[DFT (r2SCAN)] YCu (Pm-3m): critical temperature for superconductivity with Coulomb parameter μ* = 0.10 = 0.62 K, critical temperature for superconductivity with Coulomb parameter μ* = 0.16 = 0.11 K
[DFT (r2SCAN)] YScZr2As4 (P2/m): formation energy per atom = -1.49 eV/atom
[r2SCAN+rVV10] Cs6ReAs4 (P6_3mc): bulk elastic modulus = 16 GPa
[r2SCANh] Cu2SiO4 (I4_1/amd): E_g (r2SCANh) = 3.19 eV, minimum direct gap minus fundamental gap from r2SCANh = 0.04 eV